First-principles data

| Compound | Space group | Case | Functional | Mean interatomic distance between chromium and its 14 nearest neighbouring atoms [Å] |
|---|---|---|---|---|
| Al2MoCrV2Nb2 | Pmn21 | superlattice with a 2 + 2 repeat | r²SCAN | 2.856 |